Crystal, Space group, Method, Fermi-surface rms of the electron group velocity [×10⁶ m/s], ħω_ln [meV], Coupling-weighted RMS phonon energy [meV], Product λ⟨ω²⟩ of electron-phonon coupling strength and mean-square phonon energy [meV²], Energy below which phonons contribute 50% of the EPC constant λ [meV], Energy of the highest-frequency phonon mode [meV]
tetragonal CaIrGe₃, I4mm, r2SCAN, 0.65, 13, 16, 130, 14, 33
Li3Pb, Fm-3m, PBEsol + spin-orbit coupling, 0.71, 12, 23, 250, 7.7, 45
BaSr2Ga2Ge2, Immm, r2SCAN, 0.48, 10, 12, 62, 9.6, 29